Simulation summary

tetragonal TiMn2Co5 (I4/mmm, No. 139) was studied in r²SCAN, where its cell volume V equals 191.8 Å³ and its number of formula units Z equals 2.

monoclinic Hf3Ru4N7 (C2/m, No. 12) was studied in PBEsol, where its cell volume V equals 289.9 Å³ and its number of atoms in the cell equals 28.

monoclinic Si3Ge2Sn (Cm, No. 8) was studied in HSE06, where its cell volume V (Z = 2) equals 277.2 Å³ and its volume per atom equals 23.10 Å³.

Within r2SCAN+D3(BJ), trigonal ZrGe2O6 (P-31m, No. 162) is found to have a cell volume V (9 atoms) of 93.44 Å³.

Mg7ZnSe6Te2 (Amm2) was studied in PBEsol, where its cell volume V equals 871.9 Å³, its number of atoms in the cell equals 32 and its volume per atom equals 27.25 Å³.

Within r²SCAN, orthorhombic CrPd (Cmcm, No. 63) is found to have a cell volume V (8 atoms) of 118.6 Å³.

Within r²SCAN, monoclinic CaLa3V4O12 (Pm, No. 6) is found to have a cell volume V (20 atoms) of 233.8 Å³ and a volume per atom of 11.69 Å³.

rhombohedral Hf2Mo2C3 (R-3m, No. 166) was studied in PBEsol, where its cell volume V (hexagonal axes) equals 260.6 Å³, its number of atoms in the cell equals 21 and its volume per atom equals 12.41 Å³.

Within HSEsol, TiIrP (F-43m) is found to have a cell volume V (12 atoms) of 186.4 Å³.

Within HSE06, tetragonal CuBe2BS4 (I-42m, No. 121) is found to have a cell volume V of 227.7 Å³, a number of formula units Z of 2 and a volume per atom of 14.23 Å³.

Mn2Fe3Co2 (I4mm) was studied in PET-OMat-S (machine-learned potential), where its cell volume V equals 155.7 Å³ and its number of atoms in the cell equals 14.

hcp magnesium (P6_3/mmc, No. 194) was studied in LDA, where its cell volume V (2 atoms) equals 43.27 Å³.

trigonal TaWSe4 (P-3m1, No. 164) was studied in rev-vdW-DF2, where its cell volume V equals 256.1 Å³, its number of formula units Z equals 2 and its volume per atom equals 21.34 Å³.

Rb2InBiI6 (R-3) was studied in r²SCAN, where its cell volume V (hexagonal axes) equals 1459 Å³ and its number of atoms in the cell equals 30.

Within SevenNet-l3i5+D3(BJ) (machine-learned potential), zinc-blende CdS (F-43m) is found to have a cell volume V of 202.0 Å³, a number of atoms in the cell of 8 and a volume per atom of 25.24 Å³.

Within TPSS, L12 Ni3Pd (Pm-3m, No. 221) is found to have a cell volume V (4 atoms) of 46.90 Å³ and a volume per atom of 11.73 Å³.

Within r²SCAN, LiBeN (P4/nmm) is found to have a cell volume V (Z = 2) of 42.90 Å³.

Within r2SCAN+U, monoclinic LiCuMgCrO4 (P2/m, No. 10) is found to have a cell volume V (Z = 3) of 219.1 Å³.

VRu3C (Pm-3m) was studied in r²SCAN, where its cell volume V equals 63.20 Å³ and its number of atoms in the cell equals 5.

Within r²SCAN, SnWO5 (I4mm) is found to have a cell volume V (14 atoms) of 260.8 Å³.

tetragonal Mg4InGa7Sn4N16 (I-4, No. 82) was studied in r2SCANh, where its cell volume V equals 814.7 Å³ and its number of formula units Z equals 2.

tetragonal BaEu3Ti4O10 (I4/mmm, No. 139) was studied in r²SCAN, where its cell volume V (36 atoms) equals 478.5 Å³.

Within BEEF-vdW, tetragonal Mn3Pd4In (I4/mmm, No. 139) (remark: not the ground state; doubtful: it relaxed to a cell whose proportions differ from the given one's by over 8%) is found to have a cell volume V of 260.8 Å³, a number of formula units Z of 2 and a volume per atom of 16.30 Å³.

Within PBEsol, cubic CaSbO3 (Pm-3m, No. 221) is found to have a cell volume V of 70.85 Å³ and a number of atoms in the cell of 5.